{"formula": "Al3PdNi2Hf3", "sg": "P-62m", "xc": "r²SCAN", "ΔE_f [eV per atom]": -0.69}
{"formula": "Li3HF2", "sg": "Immm", "xc": "GGA-PBEsol", "ΔE_f [eV per atom]": -2.12}
{"formula": "Sn2Pb2SeTe3", "sg": "C2/m", "xc": "WC", "remark": "doubtful: it includes the strain energy of another functional's geometry", "ΔE_f [eV per atom]": -0.36}
{"formula": "Tl2Ni3S2", "sg": "R-3m", "xc": "r²SCAN", "ΔE_f [eV per atom]": -0.34}